Simulation summary

formula; space group; functional; remark; CBM effective mass [m_e]
Pb2Sn2TeS2Se; Cm; HSE06; doubtful; 0.14
Hf2ZrN4; C2/m; GLLB-SC; -; 0.62
RbHoSnTe3; P2_1/m; r²SCAN+rVV10; -; 0.36
BaSrScFeO6; F-43m; TASK; "not the ground state; doubtful"; 0.54
Rb2TeO2F4; I4/m; PBEsol; -; 0.89
Zn2Hg2SSe3; P3m1; r²SCAN+D3(BJ); -; 0.05
β-copper aluminum oxide; -; r2SCAN; -; 0.55
BaMgNiF7; P2_1/c; r²SCAN+U; -; 9.90